Calculated properties

With r2SCAN meta-GGA, we obtain for the Mössbauer signal from 99Ru nuclei in Ba₃BiRu₂O₉ in P3̄m1 an isomer shift at Ru nuclei with respect to a metallic Ru absorber of -0.20 mm/s and an e²qQ for Ru of -0.04 mm/s.